Simulation summary

| Crystal | Space group | Case | Theory | Remark | Result |
|---|---|---|---|---|---|
| I4/mmm NbGa3(101) on I-42d CuAlS2(101) | - | - | r²SCAN+rVV10 | - | shortest film–substrate distance 2.36 Å; interface dipole (ID) -0.388 eV |
| ScGaAl2N4 | P3m1 | - | PET-OMat-S (machine-learned potential) | - | wavenumber of the lowest-lying optical phonon at the Brillouin zone centre (negative if imaginary) 115.2 cm-1; mean κ_lat (T = 300 K) 68.01 W/(m K); phonon thermal conductivity κph in the plane normal to c at 300 K 85.87 W/(m K); lattice thermal conductivity in the c direction at 300 K 32.28 W/(m K); average lattice thermal conductivity of the isotopically pure crystal at 300 K 69.48 W/(m K) |
| Li2NiPbO4 | P2/m, No. 10 | - | HSE06 | - | formation energy -1.42 eV per atom |
| CdPdF6 | R-3, No. 148 | Y substitutional on Cd (Y_Cd), in the growth that favours it most | r²SCAN with HSE06 band edges | further charges may be stable | ΔHf (EF = E_VBM + Eg/2) 0.22 eV |
| Sn2Si3C4Ge | R3m, No. 160 | at 1.5 GPa | r2SCAN | - | lattice parameter a 3.405 Å; cell length c 42.87 Å; mass density 5.121 g/cm^3; mean distance to the closest neighbouring atom 2.004 Å; shortest Sn–neighbor distance in the first coordination shell 2.123 Å; d_max from Sn to its first coordination shell 2.216 Å |
| F-43m InSb(110) on P-4m2 CdZnTe2(100) [zincblende (110)] | - | - | r²SCAN+rVV10 with HSE06 band edges | not checked against measurements | ΔEv (InSb relative to CdZnTe2) 0.76 eV; ΔEc (InSb relative to CdZnTe2) -0.68 eV |
| Ni9SiSb2 | R-3m, No. 166 | - | r2SCAN | - | shear modulus G 76 GPa; Young's modulus 203 GPa |
| LiTlNd2Mo4O16 | C2/c | Dy on Nd's site, in the growth that favours it most | r²SCAN with HSE06 band edges | - | defect formation energy at the valence band maximum (q = 0) 0.17 eV |
| SrCaSn2O6 | Pmn21 | - | r2SCAN | - | C44 86.5 GPa; C55 83.1 GPa; C66 95.9 GPa |
| Hf4Mn | I4/m, No. 87 | - | PET-OMat-S (machine-learned potential) | - | wavenumber of the lowest-lying optical phonon at the Brillouin zone centre (negative if imaginary) 30.34 cm-1 |
| Ni3PtSi4 | P2_1/m, No. 11 | - | r2SCAN | - | shear modulus G 92 GPa; Young's modulus 236 GPa |
| ZnFeRhO4 | Imma, No. 74 | - | r²SCAN+U | - | maximum local moment m_max 4.00 μ_B; magnetization 0.00 T; lowest energy among non-FM spin configurations, referenced to FM -6 meV per magnetic atom |
| rutile (titanium dioxide) | - | vacancy–Mg complex (V_O–Mg_Ti) | HSE06 | sensitive to the host's soft mode; the host may rearrange around Mg_Ti–v_O(+2) | metastable E(2+/+) - E_VBM 0.88 eV; metastable E_CBM - E(2+/+) 2.50 eV |
| Ba2V3O9 | P2_1, No. 4 | - | r²SCAN+U | - | m*_DOS (electrons) 9.1 m_0; effective density of states in the conduction band at 300 K 6.9e+20 cm⁻³; gap to the next-higher conduction band in the same spin channel 0.17 eV; mh* (DOS) 22 m_0; effective density of states in the valence band at 300 K 2.6e+21 cm⁻³; spacing between the uppermost valence band and the next one of like spin 1.10 eV |
| La3Ni2RhPt6 | R-3m, No. 166 | - | r2SCAN | metallic, and in good metals electrons carry most of the heat | ratio of bulk to shear moduli (K/G) 2.63; vl 4.23 km/s; vt 2.13 km/s; mean sound speed 2.39 km/s; Debye characteristic temperature 270 K; minimum lattice thermal conductivity κ_min 0.68 W/(m K) |
| CoIn3(111) slab | P4_2/mnm, No. 136 | - | RPBE | - | adsorption energy of CO calculated with the RPBE functional -1.85 eV |
| AgMg2GaS4 | I-42m, No. 121 | - | r2SCAN | - | E_above_hull 12 meV/atom; cohesive energy Ec 3.76 eV per atom; mass density 3.33 g/cm^3 |
| BaS2 | I4/mcm | at 300 K | r²SCAN+rVV10 | - | size of cubic forces relative to harmonic forces in per cent for classical thermal motion 22; percentage contribution of four-phonon processes to the scattering of heat-carrying phonons 9; 100 × κC/(κP + κC) 3 |
| Ba4ScNb3O12 | Im-3m, No. 229 | - | HSE06 | - | maximum absolute local magnetic moment on Nb (atomic-sphere integration) 0.30 μ_B |
| C4H5AgN2 | P21/c | - | r²SCAN+rVV10 | - | energy separation between the two highest valence bands 0.00 eV |
| half-Heusler ScPtSb | F-43m | - | PET-OMAD-S (machine-learned potential) | - | longitudinal sound velocity vl (polycrystalline) 4.354 km/s; transverse acoustic velocity vT in polycrystalline form 2.359 km/s; Debye temperature ΘD from the average sound velocity 284.2 K |
| ordered BaMg0.75Zn0.25 | P4/mmm, No. 123 | - | r2SCAN | metallic, and in good metals electrons carry most of the heat | ratio of bulk to shear moduli (K/G) 1.49; vl 3.07 km/s; vt 1.83 km/s; mean sound speed 2.02 km/s; Debye characteristic temperature 176 K; minimum lattice thermal conductivity κ_min 0.32 W/(m K) |
| C12H7NO3 | P-1, No. 2 | - | r²SCAN+rVV10 | - | electron effective mass at 14° from [10−1] 3.7 m_0; me* at 15° from b 5.2 m_0; electron effective mass at 22° from the a axis 11 m_0 |
| Na2Au2Zn | I4/mmm | - | r2SCAN | - | magnetic moment per atom 0.00 Bohr magnetons per atom |
| NiAl(110)–rock salt-type KCl(001) interface | - | - | r²SCAN+rVV10 with HSE06 band edges | - | electron Schottky barrier 3.89 eV |
| Mg2NiRh | P4/mmm, No. 123 | - | r2SCAN | - | electron occupation of the 3d subshell per nickel atom 9.1; mean energy of the filled nickel 3d states measured from the Fermi level -1.19 eV; electron occupation of the 4d subshell per rhodium atom 8.9; mean energy of the filled rhodium 4d states measured from the Fermi level -1.97 eV |
| Y8CuZn2 | C2/m, No. 12 | - | r2SCAN | - | C11 82.9 GPa; C12 34.1 GPa; C13 37.0 GPa; C22 83.4 GPa; C23 35.6 GPa; C33 77.8 GPa |
| Pr3AlN | Pm-3m | - | r²SCAN+rVV10 | - | Al-site Vzz 0.00 ×10²¹ V/m²; N-site Vzz 0.00 ×10²¹ V/m² |
| La4O4Se2S | Amm2, No. 38 | - | r2SCAN | - | C11 142 GPa; C12 48.4 GPa; C13 49.8 GPa; C22 174 GPa; C23 60.2 GPa; C33 120 GPa |
| CoPdNi2Si4 | Pm, No. 6 | -1.5% biaxial strain in the (001) plane | HSE06 | - | theoretical VBM–CBM gap 0.00 eV |
| ordered Mg0.125Cd0.875Te2 | P-1, No. 2 | temperature: 900, bands: hse06, carriers: electrons, doping: 19 | strained cells' levels (r²SCAN, without spin-orbit coupling) | - | deformation potential constant E1 for electrons 1.9 eV |
| cassiterite (tin dioxide) | - | Ru substitutional on Sn (Ru_Sn) | r²SCAN with HSE06 band edges | - | number of singly occupied orbitals in the +1 charge state 3; number of singly occupied orbitals in the 0 charge state 2 |